Computed values

Task: estimate the DFT-r2SCAN result for Ta₃V₂CN₄ in P3m1, no. 156.
Answer: volume of the conventional unit cell (10 atoms) 100.7 Å³

Q: What does DFT-PBEsol give for Cd6S5Se in C222?
A: The volume of the conventional unit cell is 605.8 Å³ and the number of atoms in the cell is 24.

Q: What does r2SCAN+D3(BJ)+SOC give for TaMo₇ in P4/mmm, no. 123?
A: The volume of the conventional unit cell is 125.4 Å³ and the number of atoms in the cell is 8.

Q: What does DFT-PBE give for RbInS2 in C2/c?
A: The volume of the conventional unit cell is 1998 Å³ and the number of formula units Z is 16.

Task: estimate the DFT-HSE06 result for MnBiAsO₅ in P1̄, no. 2.
Answer: volume of the conventional unit cell (16 atoms) 225.7 Å³ and volume per atom 14.11 Å³

Q: What does DFT-r2SCAN give for Ca2Cu3AgAl4 in P-4m2?
A: The volume of the conventional unit cell is 184.2 Å³, the number of atoms in the cell is 10 and the volume per atom is 18.42 Å³.

Task: estimate the DFT-r2SCAN result for Y₂HfN₃ in Immm, no. 71.
Answer: volume of the conventional unit cell (12 atoms) 160.9 Å³

Q: What does r2SCAN+rVV10 give for BaIn2As2 in P63/mmc?
A: The volume of the conventional unit cell (10 atoms) is 298.3 Å³.

Q: What does DFT-r2SCAN give for Zr₄TaN₄ in I4/m, no. 87?
A: The volume of the conventional unit cell is 232.9 Å³ and the number of formula units Z is 2.

Task: estimate the r2SCAN+rVV10 result for AgPd₂Te₆ in C2/m, no. 12.
Answer: volume of the conventional unit cell (Z = 2) 499.5 Å³

Q: What does DFT-PBEsol give for CsVSSe₂ in P1̄, no. 2?
A: The volume of the conventional unit cell is 280.2 Å³, the number of atoms in the cell is 10 and the volume per atom is 28.02 Å³.

Q: What does DFT-PBEsol give for MgZnO2 in Cm?
A: The volume of the conventional unit cell is 283.9 Å³ and the number of atoms in the cell is 24.

Task: estimate the PET-OMAD-S (machine-learned potential) result for LiNbO2 in P63/mmc.
Answer: volume of the conventional unit cell 75.18 Å³ and number of atoms in the cell 8

Task: estimate the DFT-r2SCAN result for 2H-Si.
Answer: volume of the conventional unit cell 80.66 Å³ and number of atoms in the cell 4

Task: estimate the r2SCAN+U+rVV10 result for Co2SiO4 in Fd-3m.
Answer: volume of the conventional unit cell (Z = 8) 537.6 Å³

Q: What does DFT-PBE give for ZrNbW in Imma, no. 74?
A: The volume of the conventional unit cell (12 atoms) is 233.0 Å³ and the volume per atom is 19.42 Å³.